Calculated properties

Calculations on MgHfZn6 (space group Amm2) with r²SCAN yield a magnitude of the Hf quadrupole coupling constant of 571 MHz and a highest Hf NQR frequency of 116 MHz.
Calculations on Sc2MgCu2Au2Al (space group P-4m2) with r²SCAN yield a magnitude of the Cu quadrupole coupling constant of 5.84 MHz, a highest Cu NQR frequency of 3.21 MHz, an EFG tensor eigenvalue V_zz for Al of 0.65 ×10²¹ V/m², a quadrupole asymmetry parameter for aluminum of 0.00, a magnitude of the Al quadrupole coupling constant of 2.30 MHz and a highest Al NQR frequency of 0.689 MHz.
With r²SCAN, we obtain for Ta2NiB2 (space group Immm) a magnitude of the Ni quadrupole coupling constant of 14.2 MHz, a highest Ni NQR frequency of 7.67 MHz, an EFG tensor eigenvalue V_zz for B of 0.53 ×10²¹ V/m², a quadrupole asymmetry parameter for boron of 0.17, a magnitude of the B quadrupole coupling constant of 0.523 MHz and a highest B NQR frequency of 0.263 MHz.
With r²SCAN, we obtain for SrGaTeO5 (space group C2/c) a magnitude of the Ga quadrupole coupling constant of 12.2 MHz, a highest Ga NQR frequency of 6.14 MHz, an EFG tensor eigenvalue V_zz for Te of -3.60 ×10²¹ V/m² and a quadrupole asymmetry parameter for tellurium of 0.87.
Calculations on K2Pt(CN)4I2 (space group P21/c) with r²SCAN yield a magnitude of the I quadrupole coupling constant of 1705 MHz and a highest I NQR frequency of 510 MHz.
Calculations on Ca2Ag3Zn4 (space group Fmmm) with r²SCAN yield a magnitude of the Zn quadrupole coupling constant of 9.10 MHz and a highest Zn NQR frequency of 2.52 MHz.
With r²SCAN+rVV10, we obtain for La3Pt3Bi4 (space group I-43d) a magnitude of the Bi quadrupole coupling constant of 459 MHz and a highest Bi NQR frequency of 76.5 MHz.
With r²SCAN, we obtain for Li3PdGa3O8 (space group R-3m) a magnitude of the Ga quadrupole coupling constant of 10.0 MHz and a highest Ga NQR frequency of 5.04 MHz.
With r²SCAN+rVV10, we obtain for Sr2ZnHfSe5 (space group Cmc21) a magnitude of the Hf quadrupole coupling constant of 1100 MHz and a highest Hf NQR frequency of 234 MHz.
Calculations on MgScTa2N4 (space group P2/m) with r²SCAN yield a magnitude of the Sc quadrupole coupling constant of 1.04 MHz and a highest Sc NQR frequency of 0.206 MHz.
With r²SCAN, we obtain for La2CoNi3 (space group R-3m) a magnitude of the Ni quadrupole coupling constant of 14.2 MHz, a highest Ni NQR frequency of 7.15 MHz, an EFG tensor eigenvalue V_zz for Co of 2.20 ×10²¹ V/m², a quadrupole asymmetry parameter for cobalt of 0.43, a magnitude of the Co quadrupole coupling constant of 22.4 MHz and a highest Co NQR frequency of 4.70 MHz.
Calculations on La2Cu(SeO3)4 (space group P21/c) with r²SCAN+U yield a magnitude of the Cu quadrupole coupling constant of 45.4 MHz and a highest Cu NQR frequency of 22.8 MHz.